{"compound": "rhombohedral Rh3In3Ga", "space_group": "R-3m, rhombohedral", "method": "r2SCAN", "remark": "metallic, and in good metals electrons carry most of the heat", "bulk-to-shear modulus ratio": 3.24, "longitudinal sound velocity [km/s]": 4.62, "transverse speed of sound [km/s]": 2.16, "mean sound velocity vm [km/s]": 2.44, "ΘD [K]": 279, "minimum lattice thermal conductivity [W/m-K]": 0.74}
{"compound": "orthorhombic InAl4P3As2", "space_group": "Imm2, orthorhombic", "system": "biaxially strained by -3.6% in the (001) plane, cell otherwise fixed", "method": "HSE06", "frequency of the lowest Γ-point optical mode (negative values denote imaginary frequencies) [cm-1]": 62.74}
{"compound": "vertical ZrSSe/PtS2 heterostructure of monolayers", "method": "r2SCAN+rVV10 with HSE06 band edges", "conduction band step from PtS2 to ZrSSe [eV]": -0.669}
{"compound": "BiAuO3", "space_group": "Pnma", "method": "r2SCAN+rVV10", "hull distance [meV/atom]": 40, "cohesive energy Ec [eV per atom]": 3.75, "crystallographic density Dx [g/cm³]": 10.43, "spin-orbit-corrected formation energy per atom [eV per atom]": -0.695}
{"compound": "Ca2AuGa3", "space_group": "Cm", "system": "-1.6% uniaxial strain along [001]", "method": "HSE06", "mean atomic volume [Å3/atom]": 21.3}
{"compound": "GeO2", "space_group": "Pna21", "method": "r2SCAN", "C44 [GPa]": 40.0, "C55 [GPa]": 13.2, "C66 [GPa]": 25.7}
{"compound": "monoclinic C12H21NO2", "space_group": "Cc, monoclinic", "method": "HSE06", "theoretical bandgap energy [eV]": 7.21}
{"compound": "chalcopyrite CuGaTe2", "system": "ε = +1.5% along [001], all other strain components zero", "method": "HSE06", "theoretical bandgap energy [eV]": 1.27, "lab value": "unstrained CuGaTe2 (chalcopyrite, I-42d): band gap 1.24 eV (direct)"}
{"compound": "trigonal Li2PdBr6", "space_group": "P-31m, trigonal", "method": "TASK", "theoretical bandgap energy [eV]": 1.61}
{"compound": "Ca2AuZn2As3", "space_group": "P63/mmc", "method": "r2SCAN", "mean atomic volume [Å3/atom]": 21.7}
{"compound": "CaCu2S2", "space_group": "P-3m1", "system": "N on S's site, in the growth that favours it most", "method": "r2SCAN with HSE06 band edges", "E_form (EF at midgap) [eV]": 2.62}
{"compound": "rhombohedral CsInAl2Cl8", "space_group": "R-3, rhombohedral", "method": "r2SCAN+rVV10", "conduction-band effective mass [m0]": 0.74}
{"compound": "rhombohedral Sn3(AsO4)F3", "space_group": "R3, rhombohedral", "method": "r2SCAN", "conduction-band effective mass [m0]": 1.40}
{"compound": "trigonal SiGe", "space_group": "P3m1, trigonal", "method": "r2SCAN", "hole effective mass (harmonic mean over directions) [m0]": 0.193}
{"compound": "tetragonal MnFe2F6", "space_group": "P42/mnm, tetragonal", "method": "HSE06", "theoretical bandgap energy [eV]": 3.57}
{"compound": "Ca2CdSb2", "space_group": "Pnma", "system": "(010) surface, 9.2 Å film", "method": "HSE06", "theoretical Eg^dir [eV]": 1.050}
{"compound": "triclinic Bi15Sc16TcO48", "space_group": "P1, triclinic", "method": "r2SCAN", "heat of formation [eV per atom]": -2.52}
{"compound": "cubic MnRh2S4", "space_group": "Fd-3m, cubic", "system": "600 K", "method": "r2SCAN", "frequency ω at which the normalized cumulative κL reaches 50% [cm-1]": 61, "frequency ω at which the normalized cumulative κL reaches 90% [cm-1]": 120}
{"compound": "trigonal Tl2PuBr6", "space_group": "P-31m, trigonal", "method": "r2SCAN+rVV10", "mh* (ab plane) [m0]": 0.64, "hole eff. mass (c direction) [m0]": 2.0}
{"compound": "hexagonal Y2Ni3Zn", "space_group": "P63/mmc, hexagonal", "method": "r2SCAN", "C11 [GPa]": 186, "C12 [GPa]": 53.4, "C13 [GPa]": 85.6, "C33 [GPa]": 187, "C44 [GPa]": 34.0}
{"compound": "monoclinic NiPS3", "space_group": "C2/m, monoclinic", "method": "RPBE", "remark": "it relaxed far from the starting structure; in its own antiferromagnetic order", "magnetization M [μ_B/atom]": 0.00}
{"compound": "tetragonal PbTiO4", "space_group": "I41md, tetragonal", "method": "r2SCAN + SOC", "relaxation-time-normalized electrical conductivity of the undoped crystal at 900 K [×10¹⁸ per Ω m s]": 0.00059}
{"compound": "triclinic Fr6NiSi2O8", "space_group": "P-1, triclinic", "method": "r2SCAN+U", "theoretical bandgap energy [eV]": 2.67}
{"compound": "4H-SnS2", "space_group": "P63mc, hexagonal", "system": "neutral sulfur-site vacancy", "method": "HSE06+D3", "ΔM_tot per vacancy [Bohr magnetons]": 0.00}
{"compound": "orthorhombic MgGe2Se3", "space_group": "Immm, orthorhombic", "system": "hole carriers", "method": "HSE06 + SOC", "largest ratio of power factor to scattering time at 300 K [×10¹⁰ W/(m K² s)]": 15, "largest ratio of power factor to scattering time at 600 K [×10¹⁰ W/(m K² s)]": 44, "largest ratio of power factor to scattering time at 900 K [×10¹⁰ W/(m K² s)]": 76}
{"compound": "TlSc2PuO8", "space_group": "Cmmm", "method": "r2SCAN", "abs(m_spin) on Pu (SOC) [Bohr magnetons]": 1.07}
{"compound": "La4O4ICl3", "space_group": "P4mm", "method": "r2SCAN+rVV10", "number of electrons in occupied 5p states per I atom": 5.3, "mean energy of the filled iodine 5p states measured from the valence band edge [eV]": -1.14, "number of electrons in occupied 3p states per Cl atom": 5.4, "mean energy of the filled chlorine 3p states measured from the valence band edge [eV]": -2.30}
{"compound": "monoclinic CrSnF4", "space_group": "C2/c, monoclinic", "method": "r2SCAN+U", "hull distance [meV/atom]": 159, "crystallographic density Dx [g/cm³]": 4.67, "spin-orbit-corrected formation energy per atom [eV per atom]": -2.469}
{"compound": "tetragonal AgCuIn2Se4", "space_group": "I-4, tetragonal", "method": "PBEsol", "frequency of the lowest Γ-point optical mode (negative values denote imaginary frequencies) [cm-1]": 39.64}
{"compound": "a-O0.6667Hf0.1667Si0.1667", "system": "nickel interstitial defect, site average", "method": "HSE06", "remark": "this method missed its lab check; a learned potential made the glass", "vertical CTL (+2 → +1) vs. VBM [eV]": 4.49, "Ec − E_vert(+2→+1) [eV]": 1.45, "vertical CTL (+1 → +2) vs. VBM [eV]": 1.35, "Ec − E_vert(+1→+2) [eV]": 4.59, "vertical CTL (0 → +1) vs. VBM [eV]": 2.96, "Ec − E_vert(0→+1) [eV]": 2.98}
{"compound": "C15b Laves phase CaMgNi4", "method": "r2SCAN", "C11 [GPa]": 177, "C12 [GPa]": 86.8, "C44 [GPa]": 64.6}
{"compound": "tetragonal Ta7Ge", "space_group": "I4/mmm, tetragonal", "method": "SOGGA11", "theoretical bandgap energy [eV]": 0.00}